According to r²SCAN+rVV10, HfSiAs (P4/nmm) has a cell volume V (Z = 2) of 105.1 Å³.
According to PET-OMat-S (machine-learned potential), CuAgAl₂Se₂Te₂ (P1) has a volume of the conventional unit cell of 212.4 Å³, a number of atoms in the cell of 8 and a volume per atom of 26.55 Å³.
According to DFT-PBE, TiGeO₄ (Pmn2₁) has a conventional cell volume (12 atoms) of 122.8 Å³ and a volume per atom of 10.23 Å³.
According to r²SCAN+rVV10, Sc₅Sb₂ (C2/c) has a volume of the conventional unit cell of 668.6 Å³, a number of formula units Z of 4 and a volume per atom of 23.88 Å³.
According to r²SCAN+rVV10, K₃Ac₂NpS₆ (C2/m) has a volume of the unit cell of 707.5 Å³ and a number of formula units Z of 2.
At the DFT (r2SCAN) level, HfSi₂O₆ (C2/c) shows a unit cell volume (72 atoms) of 942.5 Å³ and a volume per atom of 13.09 Å³.
According to DFT (r2SCAN), Mg₂AgAl (Fm3̄m) has a volume of the unit cell of 297.8 Å³ and a number of formula units Z of 4.
According to vdW-DF3-opt1, Ca₂MgSi₃ (R3̄m) has a cell volume V (hexagonal axes, Z = 3) of 352.3 Å³ and a volume per atom of 19.57 Å³.
According to LAK, Pb2ZnO3 (C2/m) has a unit-cell volume (Z = 4) of 497.1 Å³ and a volume per atom of 20.71 Å³.
At the r²SCAN+U+rVV10 level, Cs₂AgCrI₆ (Fm3̄m) shows a conventional cell volume of 1518 Å³, a number of atoms in the cell of 40 and a volume per atom of 37.96 Å³.
At the DFT (r2SCAN) level, Ga₂Se₅ (C2/m) shows a volume of the conventional unit cell (Z = 2) of 370.7 Å³.
According to DFT-PBEsol, ordered CuAl₀.₂₅Ga₀.₇₅Se₀.₅Te₁.₅ (P1) has a conventional cell volume of 408.6 Å³ and a number of atoms in the cell of 16.
At the MACE-MPA-0 (machine-learned potential) level, Pt₃RhCo₆ (P3m1) shows a cell volume of 130.9 Å³ and a number of atoms in the cell of 10.
According to RPBE+D3, SnSi2C3 (P3m1) has a volume of the unit cell of 76.45 Å³ and a number of atoms in the cell of 6.
At the DFT (r2SCAN) level, Mg₂ZnSi₂ (P2/c) shows a unit cell volume (Z = 2) of 189.0 Å³.
At the DFT-PBEsol level, hexagonal La₂O₃ shows a unit-cell volume of 79.82 Å³ and a number of atoms in the cell of 5.
At the PET-MAD-S 1.6 (machine-learned potential) level, Rb₂HfBr₄I₂ (C2/m) shows a unit cell volume of 676.3 Å³ and a number of atoms in the cell of 18.
According to HSE06+D3, Ga₃₄Ge₃S₃₅ (Cm) has a cell volume (Z = 2) of 3046 Å³.
At the DFT (r2SCAN) level, YAuGe (P63mc) shows a unit cell volume of 264.2 Å³ and a number of formula units Z of 4.
At the RPBE level, Fe2PtCo (Pmmm) (remark: doubtful: it relaxed to a cell whose proportions differ from the given one's by over 8%) shows a volume of the unit cell of 53.19 Å³ and a number of formula units Z of 1.
At the PET-OMat-S (machine-learned potential) level, In2AlAs2Sb (Imm2) shows a volume of the unit cell (Z = 2) of 356.3 Å³.
According to r²SCAN-L, La3AlO (Pm-3m) has a unit cell volume (Z = 1) of 127.3 Å³.
According to DFT (r2SCAN), orthorhombic Cs₂SO₄ has a unit cell volume of 568.1 Å³ and a number of atoms in the cell of 28.
According to DFT-PBE, ordered KMgP₀.₅Sb₀.₅ (P3m1) has a unit cell volume (6 atoms) of 213.8 Å³.
At the PET-OMat-S+D3(BJ) (machine-learned potential) level, Bi3Sb5 (R3m) shows a unit-cell volume (hexagonal axes) of 771.0 Å³ and a number of formula units Z of 3.
According to DFT-PBEsol, ScPt₂Ga (P4/mmm) has a conventional cell volume (Z = 1) of 63.82 Å³.
According to DFT-PBEsol, TiPSe (Immm) has a unit cell volume (12 atoms) of 192.5 Å³ and a volume per atom of 16.04 Å³.
According to DFT (r2SCAN), Nb₄MoO₁₃ (Pmm2) has a unit cell volume (Z = 1) of 252.5 Å³.
According to EAM (force field), Co₂Ni₂CuPd (P3m1) has a volume of the conventional unit cell (12 atoms) of 143.5 Å³.
At the DFT (r2SCAN) level, ordered Mg₀.₁₂₅Cd₀.₆₂₅Hg₀.₂₅Se (Cm) shows a volume of the conventional unit cell (32 atoms) of 918.0 Å³ and a volume per atom of 28.69 Å³.
According to DFT (r2SCAN), chalcopyrite ZnGeAs2 (I-42d) has a conventional cell volume (Z = 4) of 359.3 Å³.
According to PET-OMAD-S (machine-learned potential), Hg₂SSe (P3m1) has a conventional cell volume of 108.1 Å³, a number of formula units Z of 1 and a volume per atom of 27.03 Å³.